Computed values

Within r2SCAN + SOC, InS (indium(II) sulfide) (R-3m) is found to have a magnitude of the valence-band spin splitting of 0.00 meV, a linear spin-splitting coefficient for holes of 0.00 eV Å, a conduction-band spin splitting Δ<sub>c</sub> of 0.00 meV and a spin-splitting coefficient α<sub>CB</sub> of 0.00 eV Å. Cd1 Rb2 S4 Ti1 (Pmmn) was studied in r2SCAN + SOC, where its magnitude of the valence-band spin splitting equals 0.00 meV, its linear spin-splitting coefficient for holes equals 0.00 eV Å, its conduction-band spin splitting Δ<sub>c</sub> equals 0.00 meV and its spin-splitting coefficient α<sub>CB</sub> equals 0.00 eV Å. Within r2SCAN + SOC, Br4 Cd1 Rb2 (P2<sub>1</sub>/m) is found to have a magnitude of the valence-band spin splitting of 0.00 meV, a linear spin-splitting coefficient for holes of 0.00 eV Å, a conduction-band spin splitting Δ<sub>c</sub> of 0.00 meV and a spin-splitting coefficient α<sub>CB</sub> of 0.00 eV Å. SrBiCuS3 (P21/m) was studied in r2SCAN + SOC, where its magnitude of the valence-band spin splitting equals 0.00 meV, its linear spin-splitting coefficient for holes equals 0.00 eV Å, its conduction-band spin splitting Δ<sub>c</sub> equals 0.00 meV and its spin-splitting coefficient α<sub>CB</sub> equals 0.00 eV Å. Na1 O5 Pb1 Ta1 (C2/c) was studied in r2SCAN + SOC, where its magnitude of the valence-band spin splitting equals 0.00 meV, its linear spin-splitting coefficient for holes equals 0.00 eV Å, its conduction-band spin splitting Δ<sub>c</sub> equals 0.00 meV and its spin-splitting coefficient α<sub>CB</sub> equals 0.00 eV Å. SrTeSe2 (Pmn21) was studied in r2SCAN + SOC, where its magnitude of the valence-band spin splitting equals 52 meV, its conduction-band spin splitting Δ<sub>c</sub> equals 120 meV and its spin-splitting coefficient α<sub>CB</sub> equals 1.3 eV Å. RbKB2Br8 (R-3) was studied in r2SCAN + SOC, where its magnitude of the valence-band spin splitting equals 0.00 meV, its linear spin-splitting coefficient for holes equals 0.00 eV Å, its conduction-band spin splitting Δ<sub>c</sub> equals 0.00 meV and its spin-splitting coefficient α<sub>CB</sub> equals 0.00 eV Å. K2NiF4-type Sr<sub>2</sub>HfO<sub>4</sub> was studied in r2SCAN + SOC, where its magnitude of the valence-band spin splitting equals 0.00 meV, its linear spin-splitting coefficient for holes equals 0.00 eV Å, its conduction-band spin splitting Δ<sub>c</sub> equals 0.00 meV and its spin-splitting coefficient α<sub>CB</sub> equals 0.00 eV Å. Cs5Nb2S4Cl9 (Immm) was studied in r2SCAN + SOC, where its magnitude of the valence-band spin splitting equals 0.00 meV, its linear spin-splitting coefficient for holes equals 0.00 eV Å, its conduction-band spin splitting Δ<sub>c</sub> equals 0.00 meV and its spin-splitting coefficient α<sub>CB</sub> equals 0.00 eV Å. Within r2SCAN + SOC, Ag2 Ca1 F8 Sn1 (P2/m) is found to have a magnitude of the valence-band spin splitting of 0.00 meV, a linear spin-splitting coefficient for holes of 0.00 eV Å, a conduction-band spin splitting Δ<sub>c</sub> of 0.00 meV and a spin-splitting coefficient α<sub>CB</sub> of 0.00 eV Å. Ba1 F5 Y1 (C2/c) was studied in r2SCAN + SOC, where its magnitude of the valence-band spin splitting equals 0.00 meV, its linear spin-splitting coefficient for holes equals 0.00 eV Å, its conduction-band spin splitting Δ<sub>c</sub> equals 0.00 meV and its spin-splitting coefficient α<sub>CB</sub> equals 0.00 eV Å. Within r2SCAN + SOC, C<sub>13</sub>H<sub>11</sub>NO (P-1) is found to have a magnitude of the valence-band spin splitting of 0.00 meV, a linear spin-splitting coefficient for holes of 0.00 eV Å, a conduction-band spin splitting Δ<sub>c</sub> of 0.00 meV and a spin-splitting coefficient α<sub>CB</sub> of 0.00 eV Å. Cs2Sb2B2O7 (P-3m1) was studied in r2SCAN + SOC, where its magnitude of the valence-band spin splitting equals 0.00 meV, its linear spin-splitting coefficient for holes equals 0.00 eV Å, its conduction-band spin splitting Δ<sub>c</sub> equals 0.00 meV and its spin-splitting coefficient α<sub>CB</sub> equals 0.00 eV Å. Hf1 N3 Ta1 (Pnma) was studied in r2SCAN + SOC, where its magnitude of the valence-band spin splitting equals 0.00 meV, its linear spin-splitting coefficient for holes equals 0.00 eV Å, its conduction-band spin splitting Δ<sub>c</sub> equals 0.00 meV and its spin-splitting coefficient α<sub>CB</sub> equals 0.00 eV Å. Within r2SCAN + SOC, C16H11AgN4O3 (P-1, #2) is found to have a magnitude of the valence-band spin splitting of 0.00 meV, a linear spin-splitting coefficient for holes of 0.00 eV Å, a conduction-band spin splitting Δ<sub>c</sub> of 0.00 meV and a spin-splitting coefficient α<sub>CB</sub> of 0.00 eV Å. Within r2SCAN + SOC, Ba1 O3 Sb1 (R-3) is found to have a magnitude of the valence-band spin splitting of 0.00 meV, a linear spin-splitting coefficient for holes of 0.00 eV Å, a conduction-band spin splitting Δ<sub>c</sub> of 0.00 meV and a spin-splitting coefficient α<sub>CB</sub> of 0.00 eV Å.